Calculated properties

When Ta3Nb4Ir6 in R-3m, No. 166 is calculated with r2SCAN, the D_calc is 16.03 g cm⁻³, the mean nearest-neighbour distance is 2.643 Å, the a-axis length is 5.284 Å, the lattice constant c is 26.58 Å and the average distance from the Ir site to its 12 nearest neighbors is 2.802 Å.
We ran r2SCAN on LaPtNi in Imma, No. 74 and found that its D_calc is 11.92 g cm⁻³, its mean nearest-neighbour distance is 2.795 Å, its a-axis length is 5.296 Å, its lattice constant b is 5.535 Å, its lattice constant c is 7.464 Å and its average distance from the Pt site to its 6 nearest neighbors is 2.705 Å.
When La4CoGa in C2/c is calculated with r2SCAN+rVV10, the D_calc is 6.71 g cm⁻³, the ΔE vs. competing phases is 59 meV per atom, the E_coh per atom is 4.37 eV per atom and the electronic DOS g(EF) is 0.85 per eV per atom.
We ran r2SCAN on AlF3 in R3, No. 146 and found that its D_calc is 2.31 g cm⁻³, its ΔE vs. competing phases is 227 meV per atom and its E_coh per atom is 5.20 eV per atom. In experiments on AlF3 (R-3c), the density is 3.07 g/cm³ (288 to 298 K) and the cohesive energy is 5.3571 eV per atom (298 K, enthalpy of atomisation at 298.15 K).
When TiVMn2 in Fm-3m, No. 225 is calculated with r2SCAN, the D_calc is 6.64 g cm⁻³.
When Ag4P3 in R32, No. 155 is calculated with r2SCAN+rVV10, the D_calc is 7.11 g cm⁻³, the ΔE vs. competing phases is 178 meV per atom, the E_coh per atom is 3.18 eV per atom and the electronic DOS g(EF) is 0.27 per eV per atom.
We ran r2SCAN+rVV10 on non-crystalline Si–Al–O (22.4 at.% Si, 13.1 at.% Al and 64.5 at.% O) (remark: a learned potential made the glass) and found that its material density is 2.36 g cm⁻³.
We ran optB86b-vdW on La7Ir5 in C2/m, No. 12 and found that its D_calc is 9.75 g cm⁻³, its ΔE vs. competing phases is 36 meV per atom and its electronic DOS g(EF) is 0.62 per eV per atom.